Calculated properties

Compound; Symmetry; Theory; Result
RbTlSe2; #140; DFT-PBE; "volume of the unit cell 533.0 Å³; number of atoms in the cell 16"
Ca3Mg2Rh; #15; DFT (r2SCAN); "volume of the unit cell (Z = 4) 653.8 Å³; volume per atom 27.24 Å³"
Ru2PtNiAl4; #166; PET-OMat-S (machine-learned potential); "volume of the unit cell (hexagonal axes) 320.2 Å³; number of formula units Z 3"
MnFe2Co; #47; DFT (LDA); "volume of the unit cell (Z = 1) 42.45 Å³; volume per atom 10.61 Å³"
TiTaIrRu5; Pmm2; hybrid DFT (HSE06); "volume of the unit cell 112.7 Å³; number of atoms in the cell 8"
MgCd3Zn3Se7; #160; PET-OMat-S (machine-learned potential); "volume of the unit cell (hexagonal axes) 1123 Å³; number of formula units Z 3"
PbBi2Se4; #12; rev-vdW-DF2; volume of the unit cell (Z = 2) 407.3 Å³
Cs2HgCoCl6; Fm-3m; r2SCAN+rVV10; "volume of the unit cell (Z = 4) 1064 Å³; volume per atom 26.60 Å³"
Ni2V2O7; P21/c; DFT (r2SCAN); "volume of the unit cell 491.5 Å³; number of atoms in the cell 44"
Mg13Ga16; #217; DFT (r2SCAN); "volume of the unit cell 1095 Å³; number of formula units Z 2; volume per atom 18.88 Å³"
cubic perovskite RbZnF3; -; DFT-PBE; volume of the unit cell (Z = 1) 73.44 Å³
Ca2P2S6; #14; DFT (r2SCAN); "volume of the unit cell 443.8 Å³; number of formula units Z 2"
Ni5SbTe2; #139; DFT (LDA); "volume of the unit cell 255.3 Å³; number of atoms in the cell 16; volume per atom 15.95 Å³"
GaSiTe; R-3m; r2SCAN+rVV10; "volume of the unit cell (hexagonal axes, Z = 6) 478.8 Å³; volume per atom 26.60 Å³"
SiC; P-3m1; hybrid DFT (HSE06); volume of the unit cell (8 atoms) 84.58 Å³
ThPtGe; #216; r2SCAN+rVV10; volume of the unit cell (12 atoms) 287.4 Å³
double perovskite Ca2AlNbO6; -; RPBE; "volume of the unit cell 232.8 Å³; number of atoms in the cell 20; volume per atom 11.64 Å³"
Sr2Mg6Ag3; P-62m; DFT (r2SCAN); "volume of the unit cell (Z = 1) 287.8 Å³; volume per atom 26.16 Å³"
Ca2BiSbO6; #12; DFT (LDA); "volume of the unit cell 275.1 Å³; number of formula units Z 2; volume per atom 13.75 Å³"
CdBi2S4; #166; rev-vdW-DF2; "volume of the unit cell (hexagonal axes) 513.1 Å³; number of formula units Z 3; volume per atom 24.43 Å³"
B2 RhAl; Pm-3m; PET-MAD (a learned potential that was trained on r2SCAN), at its own relaxed structure and not DFT's; volume of the unit cell (2 atoms) 26.48 Å³
Al2O3; #160; MACE-MPA-0 (machine-learned potential); "volume of the unit cell (hexagonal axes) 139.5 Å³; number of atoms in the cell 15"
BaMgAu4Ga2; R-3m; DFT (r2SCAN); "volume of the unit cell (hexagonal axes, 24 atoms) 511.4 Å³; volume per atom 21.31 Å³"
rock-salt ZrN; -; DFT-PBE; "volume of the unit cell 97.85 Å³; number of formula units Z 4"